compound, symmetry, functional, result
monoclinic Ge₂Y, P2₁/m, r2SCAN+SOC, cell volume V 129.1 Å³; number of formula units Z 2
TiCu3, Fm-3m, HSE, cell volume 206.5 Å³; number of formula units Z 4; volume per atom 12.91 Å³
Na3RhH4, Immm, r²SCAN, volume of the unit cell 199.5 Å³; number of formula units Z 2
tetragonal CrNiPt₂, P4/mmm, r²SCAN, unit cell volume (Z = 1) 54.61 Å³; volume per atom 13.65 Å³
trigonal C₄MoSiTi₂, P3m1, GGA-PBEsol, cell volume V (8 atoms) 96.93 Å³
trigonal CaTe₂Zn, P3̄1m, GGA-PBEsol, unit-cell volume 329.8 Å³; number of atoms in the cell 12; volume per atom 27.48 Å³
monoclinic Ba₂Sn₂Zn, C2/m, r²SCAN, unit-cell volume (20 atoms) 665.4 Å³; volume per atom 33.27 Å³
monoclinic Hf₆N₇Zr, C2/m, PET-OMat-S (machine-learned potential), cell volume V 328.2 Å³; number of formula units Z 2
tetragonal scandium orthoarsenate, I4₁/a, HSE, unit-cell volume (Z = 4) 246.9 Å³
monoclinic dicopper tin trisulfide, Cc, r²SCAN, conventional cell volume (24 atoms) 479.5 Å³
rhombohedral BiNbO₆Ra₂, R3̄, r²SCAN, unit cell volume (hexagonal axes) 489.6 Å³; number of formula units Z 3; volume per atom 16.32 Å³
cubic H₆Mg₂Os, Fm3̄m, r²SCAN, unit cell volume (Z = 4) 293.4 Å³; volume per atom 8.150 Å³
triclinic As₂BaO₅Zn, P1̄, r²SCAN, conventional cell volume (18 atoms) 300.6 Å³
rhombohedral CdGeILa, R3̄m, r2SCAN+D3(BJ), volume of the unit cell (hexagonal axes) 753.1 Å³; number of atoms in the cell 24
Kr, P63/mmc, HSE06+D3, unit cell volume (2 atoms) 111.2 Å³
rhombohedral Pb₄S₆SeTe, R3m, PET-OMat-S (machine-learned potential), conventional cell volume (hexagonal axes) 1141 Å³; number of formula units Z 3; volume per atom 31.69 Å³
rhombohedral Ca₂Pd₃Sn₂, R3m, r²SCAN, "cell volume (hexagonal axes, 21 atoms) 448.6 Å³"
rhombohedral Bi₄Se₃, R3̄m, r2SCAN+D3(BJ), "unit cell volume (hexagonal axes, Z = 6) 1295 Å³"
cubic In₃La, Pm3̄m, PET-OMat-S (machine-learned potential), unit cell volume (4 atoms) 110.3 Å³
monoclinic GeSi, Cm, SevenNet-0 (machine-learned potential), cell volume 524.5 Å³; number of formula units Z 12
monoclinic Ga₂GeO₅, C2/c, GGA-PBEsol, unit cell volume 1065 Å³; number of atoms in the cell 96
monoclinic Cl₃CrTl, C2/c, r2SCAN+U+rVV10, volume of the conventional unit cell 1005 Å³; number of atoms in the cell 40; volume per atom 25.13 Å³
Y2WO6, P212121, r²SCAN, cell volume 933.8 Å³; number of formula units Z 8
tetragonal PPd₃Y, I4mm, DFT-LDA, conventional cell volume 164.3 Å³; number of formula units Z 2